r²SCAN run on SrRuO4 in I41/a, (101) surface, ending in Sr over O, from the bulk band edges finished: surface ionization energy = 4.3 eV
PBEsol run on EuH2(001) in Pnma, No. 62, 10.4 Å thick film finished: surface ionization energy = 2.2 eV
HSE06 run on HfTi2Pt4Sb4(110) in I-42m, No. 121, terminated by HfPt2Sb2 over Pt, from the bulk band edges finished: surface ionization energy = 5.0 eV
HSE06 run on CTAS (Ca3Al3TaSi2O14), (10-10) surface, terminated by O over Ca, from the bulk band edges finished: surface ionization energy = 8.7 eV
r²SCAN run on Lu3AlO6(10-11) in R-3, No. 148, terminated by half a layer of Lu over O, from the bulk band edges finished: surface ionization energy = 5.2 eV
r²SCAN run on SrMnSbF(110) in P4/nmm, No. 129, terminated by half a layer of MnF over SrSb, from the bulk band edges finished: surface ionization energy = 3.8 eV
r²SCAN run on NdMnPO(101) in P4/nmm, No. 129, terminated by P over MnO, from the bulk band edges (remark: 4f levels left out) finished: surface ionization energy = 4.6 eV
r²SCAN run on Rb3LuGe2O7(0001) in P6_3/mmc, No. 194 finished: surface ionization energy = 4.4 eV
HSE06 run on Ag3SbO4 in P4122, (110) surface, ending in AgO over SbO2, from the bulk band edges finished: surface ionization energy = 6.2 eV
r²SCAN+rVV10 run on CdZnTeSe(11-20) in R3m, No. 160 finished: surface ionization energy = 5.7 eV
r²SCAN run on Sm3MnAlS7(10-10) in P6_3, No. 173, terminated by half a layer of Mn over 2 S, from the bulk band edges (remark: 4f levels left out) finished: surface ionization energy = 5.0 eV
r²SCAN run on V2Fe3Ge2 in R3m, (01-12) surface, ending in half a plane of Fe over 2 V, from the bulk band edges finished: surface ionization energy = 4.2 eV
r²SCAN run on Li3In2GaTe6(110) in I-42d, No. 122 finished: surface ionization energy = 5.8 eV
HSE06 run on Ba2GaSnAs in P21/m, (100) surface, 15.0 Å film finished: surface ionization energy = 3.0 eV
HSE06 run on BaTe2(112) in I4/mcm, No. 140, terminated by half a layer of Ba2Te2 over Te, from the bulk band edges finished: surface ionization energy = 4.0 eV
HSE06 run on Zn(NO3)2·2H2O(010) in P2_1/c, No. 14, terminated by O over O, N, H, half a layer of O, H and Zn, from the bulk band edges finished: surface ionization energy = 8.5 eV